DFT results

r2SCAN+rVV10 with HSE06 band edges run on 2H-WSe2 (space group P63/mmc), Cr on W's site finished: (0/1−) CTL above the VBM = 1.01 eV, (0/1−) CTL below the CBM = 0.49 eV
DD-RSH-CAM run on stannite-type Cu2ZnSiTe4, V_Cu finished: (0/1−) CTL above the VBM = 0.04 eV, (0/1−) CTL below the CBM = 1.34 eV
HSE06 run on Cu6Zn3As4S12 (space group R3), Co on Zn's site finished: (0/1−) CTL above the VBM = 1.18 eV, (0/1−) CTL below the CBM = 0.46 eV
DD-RSH-CAM run on ordered Sn0.25Ge0.75O2 (space group Immm, #71), Al_Sn (remark: further charges may be stable) finished: (0/1−) CTL above the VBM = 1.87 eV, (0/1−) CTL below the CBM = 2.80 eV
HSE06 run on amorphous O0.6La0.4, Ni_La, mean over sites (remark: this method failed its lab check; a learned potential made the glass) finished: (1+/1−) CTL above the VBM = 1.21 eV, (1+/1−) CTL below the CBM = 3.53 eV
HSE06 run on ordered Ga0.75Al0.25Sb (space group P-43m, #215), Ga_i (remark: further charges may be stable) finished: (1+/0) CTL above the VBM = 1.05 eV, (1+/0) CTL below the CBM = 0.01 eV
HSE06 run on amorphous O0.4545Si0.3636N0.1818, Co_Si, mean over sites (remark: this method failed its lab check in oxides; a learned potential made the glass; HSE06 spreads holes too much in silica) finished: (0/1−) CTL above the VBM = 1.05 eV, (0/1−) CTL below the CBM = 4.40 eV, (1−/2−) CTL above the VBM = 3.19 eV, (1−/2−) CTL below the CBM = 2.27 eV
HSE06 run on ordered Ga0.2Al0.8P (space group Imm2, #44), V_Al, site 4d at 0 0.4 0 (remark: further charges may be stable) finished: (2−/3−) CTL above the VBM = 1.63 eV
HSE06 run on okayamalite (Ca2SiB2O7), Li_Ca (remark: further charges may be stable) finished: (0/1−) CTL above the VBM = 1.17 eV, (0/1−) CTL below the CBM = 6.55 eV
HSE06 run on Ag2ScInO4 (space group P-3m1), Ag on In's site finished: (1+/0) CTL above the VBM = 0.03 eV, (1+/0) CTL below the CBM = 2.15 eV, (0/1−) CTL above the VBM = 1.14 eV, (0/1−) CTL below the CBM = 1.04 eV
r2SCAN with HSE06 band edges run on CaB4S7 (space group Pmn21), S on B's site, site 4b at 0.12 0.67 0.37 (remark: further charges may be stable) finished: (3+/2+) CTL above the VBM = 0.46 eV, (3+/2+) CTL below the CBM = 3.32 eV, (2+/1+) CTL above the VBM = 0.68 eV, (2+/1+) CTL below the CBM = 3.10 eV, (1+/0) CTL above the VBM = 1.34 eV, (1+/0) CTL below the CBM = 2.44 eV
HSE06 run on ordered AlSb0.75As0.25 (space group P-43m, #215), C_Sb finished: (0/1−) CTL above the VBM = 0.06 eV, (0/1−) CTL below the CBM = 1.38 eV
r2SCAN with HSE06 band edges run on β-TaON (space group P21/c), Ni on Ta's site (remark: further charges may be stable) finished: (2−/3−) CTL above the VBM = 2.00 eV, (2−/3−) CTL below the CBM = 1.13 eV
HSE06 run on LaSi2P6 (space group Cmc21, #36), Se_P, site 8b at 0.21 0.12 0.04 finished: (1+/1−) CTL above the VBM = 1.24 eV, (1+/1−) CTL below the CBM = 0.22 eV
HSE06 run on 4H-silicon carbide, Ga_Si–H_i center finished: (0/2−) CTL above the VBM = 2.60 eV, (0/2−) CTL below the CBM = 0.54 eV
DD-RSH-CAM run on HgZn2Te3 (space group Cc, #9), V_Te, site 4a at 0.14 0.09 0.39 finished: (2+/0) CTL above the VBM = 0.54 eV, (2+/0) CTL below the CBM = 1.24 eV, (0/2−) CTL above the VBM = 1.21 eV, (0/2−) CTL below the CBM = 0.58 eV